Calculated properties

monoclinic PbPdSi(P2O7)2 [P21/m, no. 11] was studied in r2SCAN shifted to the HSE06 gap, where its refractive index at 11° from [001] at a wavelength of 589 nm equals 1.72, its refractive index along the b axis at 589 nm equals 1.81 and its refractive index at 589 nm for light polarized at 23° to a equals 1.81.

rhombohedral cesium dibromoiodate(I) (CsIBr2) [R-3m, no. 166] was studied in r2SCAN+rVV10 shifted to the HSE06 gap, where its ordinary index n_o at 589 nm (E ⊥ c) equals 1.51 and its refractive index n_c at 589 nm equals 2.26.